compound  symmetry  method  result
BaCuScS3  Cmcm  r2SCAN+rVV10  unit cell volume 505.4 Å³; number of formula units Z 4; volume per atom 21.06 Å³
TaMo2S4  C2/m  PET-OMat-S (machine-learned potential)  unit cell volume 233.8 Å³; number of formula units Z 2
Ca2MgTe3  Immm  PET-OMAD-S (machine-learned potential)  cell volume 351.1 Å³; number of formula units Z 2
PtAg6  I4/mmm  EAM (force field)  unit cell volume 231.3 Å³; number of atoms in the cell 14
Cu2Sn3GeTe6  C2/m  PET-OMAD-S (machine-learned potential)  conventional cell volume (24 atoms) 613.4 Å³; volume per atom 25.56 Å³
NiRu2Ir3  P21/m  DFT-r2SCAN  unit cell volume 161.2 Å³; number of formula units Z 2; volume per atom 13.43 Å³
Ti3Ru2Zn  P4/mmm  DFT-HSE06  volume of the conventional unit cell (6 atoms) 87.46 Å³; volume per atom 14.58 Å³
In6N5As  P31m  DFT-PBEsol  cell volume V 205.5 Å³; number of atoms in the cell 12
CaLaZn4  Imm2  DFT-r2SCAN  unit cell volume 258.6 Å³; number of atoms in the cell 12
BaSrAlGe  P3m1  r2SCAN+rVV10  cell volume (Z = 1) 146.6 Å³; volume per atom 36.66 Å³
Ca5CrN5  Pbcm  DFT-r2SCAN  unit cell volume 665.3 Å³; number of formula units Z 4; volume per atom 15.12 Å³
Pb3Si7  R3m  PET-MAD-S 1.6 (machine-learned potential)  cell volume (hexagonal axes) 779.6 Å³; number of atoms in the cell 30; volume per atom 25.99 Å³
Hf3Se2  I4/mmm  rVV10  unit cell volume 220.1 Å³; number of formula units Z 2
Hg2ZnO3  Cc  r2SCAN+rVV10  conventional cell volume (Z = 4) 349.4 Å³
Zr2Nb2AlGa  I4mm  DFT-r2SCAN  volume of the unit cell 920.6 Å³; number of formula units Z 8
Zr2BTe  R-3m  DFT-PBEsol  cell volume (hexagonal axes, Z = 3) 226.7 Å³